NiCr(PO4)2 [P21/m] by HSE06 → calculated least direct gap 1.69 eV
Mn3NiAl4 [Pmmm] by SCAN+rVV10 → magnetic moment 1.19 μB/atom
Ti4InSiN2 [P-6m2] by r2SCAN → plasma frequency 3.92 eV, rms Fermi velocity 3.80 ×10⁵ m/s, resistivity times mean free path 14.2 ×10⁻¹⁶ Ω m², lowest plasma frequency 2.73 eV, highest plasma frequency 4.40 eV, resistivity times mean free path along best axis 11.8 ×10⁻¹⁶ Ω m²
Tm3Cu4Sn4 [Immm] by r2SCAN → interband ε2 (3 eV) 18, interband ε2 (5 eV) 8.5
β-BeO, N_{O} by r2SCAN with HSE06 band edges → transition level above valence band (+1/0) 1.38 eV, transition level below conduction band (+1/0) 7.76 eV, transition level above valence band (0/-1) 3.06 eV, transition level below conduction band (0/-1) 6.08 eV
Ba4TiIr3O12 [R-3m] by r2SCAN → net spin moment (with spin-orbit coupling) 0.69 μB per formula unit
La2CuSn6 [Amm2], +2% biaxial strain in the (001) plane by PET-OMAD-S (machine-learned potential) → volume 26.8 Å³/atom
Ba4SrIn2 [R-3m] by r2SCAN → elastic constant (C11) 27.2 GPa, elastic constant (C12) 17.3 GPa, elastic constant (C13) 7.8 GPa, elastic constant (C33) 32.3 GPa, elastic constant (C44) 11.2 GPa, elastic constant (C14) -0.9 GPa
NiCo3(PO4)4 [Pm] by r2SCAN+U → magnetic moment 0.00 μB/atom
Sc3PdGe3 [C2/m] by r2SCAN → states at the Fermi level 0.41 per eV per atom
Rb3Ag2FeF9 [P-3m1] by r2SCAN+U → states at the Fermi level per eV per atom of its element (Ag 4d) 0.82, states at the Fermi level per eV per atom of its element (Fe 3d) 0.015, states at the Fermi level per eV per atom of its element (F 2p) 0.11
HfPSe [Immm] by HSE06 → calculated band gap 0.00 eV
Ti5Ge3N [P63/mcm] by r2SCAN → field gradient Vzz (Ge) -10.5 ×10²¹ V/m², field gradient's asymmetry (Ge) 0.95, quadrupole coupling size (Ge) 49.6 MHz, highest NQR line (Ge) 7.63 MHz, field gradient Vzz (N) -1.31 ×10²¹ V/m², field gradient's asymmetry (N) 0.00
CuGeF6 [P-3] by SevenNet-0 (machine-learned potential) → shear modulus (Hill average) 19.42 GPa, Young's modulus (Hill average) 43.82 GPa, highest zone-centre vibration of the computed cell 624.3 cm⁻¹, energy relative to the R-3 order 151.1 meV/atom, Poisson's ratio (Hill average) 0.129, longitudinal speed of sound in a polycrystal 3.400 km/s
ScIrGaAl4 [P4/mmm] by r2SCAN → electrons per atom (filled shells, Ga 4p) 2.4, band centre from the Fermi level (filled shells, Ga 4p) -3.47 eV, electrons per atom (filled shells, Al 3p) 2.1, band centre from the Fermi level (filled shells, Al 3p) -4.12 eV
Sc3Au2In3 [P-62m] by r2SCAN → elastic constant (C11) 148 GPa, elastic constant (C12) 72.3 GPa, elastic constant (C13) 66.8 GPa, elastic constant (C33) 113 GPa, elastic constant (C44) 60.7 GPa
LaRhF6 [R-3] by SevenNet-0 (machine-learned potential) → lowest optical phonon at the zone centre (negative if imaginary) 92.68 cm⁻¹
MgF2 [I41/amd], Mg vacancy (V_{Mg}) diffusion, ion charge: 2, path: the easiest by HSE06 on a learned potential's paths → migration barrier 0.75 eV
Y5Ge3 [P63/mcm] by r2SCAN → electrons per atom (filled shells, Y 4d) 2.0, band centre from the Fermi level (filled shells, Y 4d) -1.88 eV, electrons per atom (filled shells, Ge 4s) 1.4, band centre from the Fermi level (filled shells, Ge 4s) -8.41 eV, electrons per atom (filled shells, Ge 4p) 3.2, band centre from the Fermi level (filled shells, Ge 4p) -2.19 eV
InGa3PSb3 [Pmm2] by r2SCAN → formation energy -0.22 eV/atom
Mg2MnPt3 [Cmmm] by r2SCAN → sizes of spin moments (with spin-orbit coupling, Mn) 4.06 μB
amorphous Y–O (40 at.% Y and 60 at.% O), Hf_{Y}, averaged over sites by HSE06 (remark: this method failed its lab check; a learned potential made the glass; the carrier often lies away from the defect) → transition level above valence band (+1/0) 4.59 eV, transition level below conduction band (+1/0) 0.61 eV, transition level above valence band (0/-1) 4.68 eV, transition level below conduction band (0/-1) 0.51 eV, transition level above valence band (+1/-1) 4.64 eV, transition level below conduction band (+1/-1) 0.56 eV
Ti7Sn3O20 [Cmmm] by r2SCAN → formation energy -2.86 eV/atom
Ti2Ni2Ag [P4/mbm] by r2SCAN → resistivity times mean free path along worst axis 14.9 ×10⁻¹⁶ Ω m²